We ran r²SCAN on Al₂CuLiSe₄ (space group No. 7) and found that its electronic permittivity by r2SCAN is 5.65.

We ran r²SCAN on Ba₂SbCl (space group No. 62) and found that its electronic permittivity by r2SCAN is 6.41.

When zincblende gallium(III) antimonide (space group No. 216) is calculated with r²SCAN, the electronic permittivity by r2SCAN is 15.80. When it is measured, the electronic permittivity is 14.4 (table mostly at 300 K).

We ran r²SCAN on CdGeI (space group P-3m1) and found that its electronic permittivity by r2SCAN is 8.23.

When Au₃KS₂ (space group No. 164) is calculated with r²SCAN, the electronic permittivity by r2SCAN is 6.39.

When Cs2Se2O5 (space group C2/c) is calculated with r²SCAN, the electronic permittivity by r2SCAN is 2.67.

We ran r²SCAN on LiBeCO₃F (space group No. 146) and found that its electronic permittivity by r2SCAN is 2.02.

When Ge₂ON₂ (space group No. 36) is calculated with r²SCAN, the electronic permittivity by r2SCAN is 3.86.

When HgCrO4 (space group Cmcm) is calculated with r²SCAN, the electronic permittivity by r2SCAN is 4.66.

When Ga₂K₂As₂O₇ (space group No. 164) is calculated with r²SCAN, the electronic permittivity by r2SCAN is 2.85.

When AuNaCO₃ (space group No. 193) is calculated with r²SCAN, the electronic permittivity by r2SCAN is 2.70.

When MgNaP (space group No. 129) is calculated with r²SCAN, the electronic permittivity by r2SCAN is 5.92.